{"compound": "Ca5Zn2Bi", "space_group": "I4/mcm", "method": "r2SCAN meta-GGA", "N(EF) with SOC [per eV per atom]": 0.67}
{"compound": "InGaSn2", "space_group": "P4/mmm", "method": "r2SCAN meta-GGA", "N(EF) with SOC [per eV per atom]": 0.40}
{"compound": "Hf2Ta2Ru", "space_group": "I4/mmm", "method": "r2SCAN meta-GGA", "N(EF) with SOC [per eV per atom]": 1.07, "E_coh with spin-orbit coupling [eV per atom]": 6.92}
{"compound": "Cr2FeIr6", "space_group": "Fmmm", "method": "r2SCAN meta-GGA", "N(EF) with SOC [per eV per atom]": 0.76, "E_coh with spin-orbit coupling [eV per atom]": 5.71}
{"compound": "IrPdGe2", "space_group": "Pmc21", "method": "r2SCAN meta-GGA", "N(EF) with SOC [per eV per atom]": 0.16}
{"compound": "Co4NiIr3", "space_group": "C2/m", "method": "r2SCAN meta-GGA", "N(EF) with SOC [per eV per atom]": 0.95, "E_coh with spin-orbit coupling [eV per atom]": 5.23}
{"compound": "Fe4CoPt3", "space_group": "I4/mmm", "method": "r2SCAN meta-GGA", "N(EF) with SOC [per eV per atom]": 0.86, "E_coh with spin-orbit coupling [eV per atom]": 5.06}
{"compound": "LaCu2Sn", "space_group": "Pmmn", "method": "r2SCAN meta-GGA", "N(EF) with SOC [per eV per atom]": 0.43}
{"compound": "YPtAs", "space_group": "P63/mmc", "method": "r2SCAN meta-GGA", "N(EF) with SOC [per eV per atom]": 0.24}
{"compound": "EuAu2Al2", "space_group": "P4/nmm", "method": "r2SCAN meta-GGA", "N(EF) with SOC [per eV per atom]": 0.86}
{"compound": "NbIrZn", "space_group": "P-62m", "method": "r2SCAN meta-GGA", "N(EF) with SOC [per eV per atom]": 0.70, "E_coh with spin-orbit coupling [eV per atom]": 5.21}
{"compound": "PuPtGeH", "space_group": "P-6m2", "method": "r2SCAN meta-GGA", "N(EF) with SOC [per eV per atom]": 0.76}